DFT results

- ErCo4B (P6/mmm): r2SCAN hull distance 46 meV atom⁻¹, DOS(E_F) 0.57 per eV per atom, bare electronic specific heat coefficient γ 8.10 mJ/(mol K²), mass per unit volume 9.47 g/cc, net moment of the non-4f electrons 4.5 μB per formula unit
- orthorhombic Ag2Ba3In9 (Immm): r2SCAN hull distance 38 meV atom⁻¹, energy of cohesion 2.85 eV per atom, DOS(E_F) 0.28 per eV per atom, bare electronic specific heat coefficient γ 9.1 mJ/(mol K²), mass per unit volume 6.96 g/cc
- orthorhombic Co2Mn (Cmcm): r2SCAN hull distance 16 meV atom⁻¹, energy of cohesion 4.36 eV per atom, DOS(E_F) 0.44 per eV per atom, bare electronic specific heat coefficient γ 3.12 mJ/(mol K²), mass per unit volume 8.17 g/cc
- monoclinic BiCo3La6 (P21/m): r2SCAN hull distance 141 meV atom⁻¹, energy of cohesion 4.19 eV per atom, DOS(E_F) 0.62 per eV per atom, bare electronic specific heat coefficient γ 14.5 mJ/(mol K²), mass per unit volume 7.07 g/cc, heat of formation with spin-orbit effects included -0.185 eV per atom
- monoclinic Ir2Rh6Zn (C2/m): r2SCAN hull distance 52 meV atom⁻¹, energy of cohesion 5.44 eV per atom, DOS(E_F) 1.19 per eV per atom, bare electronic specific heat coefficient γ 25.11 mJ/(mol K²), mass per unit volume 14.28 g/cc, heat of formation with spin-orbit effects included -0.071 eV per atom
- rhombohedral Cl8CsCu2Pt (R-3): r2SCAN+rVV10 hull distance 86 meV atom⁻¹, energy of cohesion 3.13 eV per atom, DOS(E_F) 0.50 per eV per atom, bare electronic specific heat coefficient γ 14.2 mJ/(mol K²), mass per unit volume 4.17 g/cc, heat of formation with spin-orbit effects included -0.994 eV per atom
- orthorhombic AlSc3Zr4 (Immm): r2SCAN hull distance 67 meV atom⁻¹, energy of cohesion 4.90 eV per atom, DOS(E_F) 0.80 per eV per atom, bare electronic specific heat coefficient γ 14.96 mJ/(mol K²), mass per unit volume 4.78 g/cc
- CsYInTe3 (P21/m): r2SCAN+rVV10 hull distance 67 meV atom⁻¹, energy of cohesion 3.74 eV per atom, DOS(E_F) 0.37 per eV per atom, bare electronic specific heat coefficient γ 5.28 mJ/(mol K²), mass per unit volume 5.18 g/cc, heat of formation with spin-orbit effects included -1.192 eV per atom